Calculated properties

* β-AuSe, p-type carriers: r²SCAN + spin-orbit coupling (remark: The undoped crystal's own electrons and holes change the coefficient by 10 μV/K or more up to 10²⁰ per cm³ at 300 K, up to 10²⁰ at 600 K and up to 10²⁰ at 900 K, and the second set's often at heavier doping and lower temperature too. Those values, of which some even have their sign reversed, hang on the overlap, and on giving electrons and holes the same relaxation time. r2SCAN can close a real gap. HSE06 gives these bands a gap of 0.15 eV) maximum PF/τ at 900 K with a Seebeck coefficient of at least 100 μV/K in magnitude 38 ×10¹⁰ W/(m K² s)